Computed values

RaNbO3F (Cmc21) / DFT-r2SCAN / net magnetic moment 0.00 μB/formula unit
Na2UPuBr8 (P2/m) / r2SCAN+U / total spin moment 8.00 μB/formula unit